DFT results

## CaMnNiGe2 [I-4m2]
DFT-r2SCAN results
mean Bader charge (Ca): 1.39 e
mean Bader charge (Mn): 0.53 e
mean Bader charge (Ni): -0.32 e
mean Bader charge (Ge): -0.80 e

## calcite calcium carbonate [R-3c]
r2SCAN+rVV10 results
density: 2.75 g/cm³
energy above competing phases: 9 meV/atom
cohesive energy: 6.17 eV/atom
experiment: density = 2.75 g/cm³ (calcite (Iceland spar)), cohesive energy = 2849.3 kJ/mol, or 5.9062 eV per atom (298 K, enthalpy of atomisation at 298.15 K)

## Zn2Cu [P-3m1]
r2SCAN+rVV10 results
formation energy: -0.06 eV per atom
experiment: Zn2Cu (phase not stated): formation enthalpy = -10.413 kcal/mol

## C9H17B10NO [P-1]
r2SCAN+rVV10 results
electrons per atom (filled shells, O 2p): 4.6
band centre from the valence band top (filled shells, O 2p): -3.34 eV
electrons per atom (filled shells, N 2p): 3.7
band centre from the valence band top (filled shells, N 2p): -6.22 eV

## AlCo4Fe [C2/m]
r2SCAN+rVV10 results
largest atomic moment: 2.98 μB
magnetisation: 1.66 T
size of the spin polarisation at Fermi level: 60 %
lead of parallel spins over the best other order: 59 meV per magnetic atom

## Sm2O2CN2 [P-3m1], O_N defect, in the growth that favours it most
r2SCAN with HSE06 band edges results
formation energy with Fermi level at valence band top (charge 0): 3.08 eV
formation energy with Fermi level at valence band top (charge -1): 5.83 eV
formation energy with Fermi level at valence band top (charge -2): 10.94 eV
formation energy with Fermi level at valence band top (charge -3): 16.22 eV

## CrB-type YSi [Cmcm], +3% biaxial strain in the (100) plane
MACE-MPA-0 (machine-learned potential) results
volume: 22.7 Å³ per atom

## Zn2Ag3Cu3 [Pm]
DFT-r2SCAN results
states at the Fermi level: 0.26 per eV per atom

## SnTiO4 [Cm], neutral v_Ti defect, site 2a at 0.34 0 0.82, Ti-rich
DFT-r2SCAN results
change of net moment: 0.0 μB

## SnGe2I6 [C2/m]
r2SCAN+rVV10 results
energy above hull: 7 meV/atom
cohesive energy: 2.63 eV/atom
density: 5.04 g/cm³
formation energy with spin-orbit coupling: -0.358 eV/atom

## lanthanum zirconium oxide [C2/m], Al_Zr defect
r2SCAN with HSE06 band edges results
remark: further charges may be stable
unpaired electrons (charge +2): 1
unpaired electrons (charge +1): 0.00
unpaired electrons (charge -1): 0.00

## Zn8Cr [I4/mmm]
DFT-r2SCAN results
electrons per atom (filled shells, Cr 3d): 5.4
band centre from the Fermi level (filled shells, Cr 3d): -1.96 eV
electrons per atom (filled shells, Zn 3d): 10
band centre from the Fermi level (filled shells, Zn 3d): -7.90 eV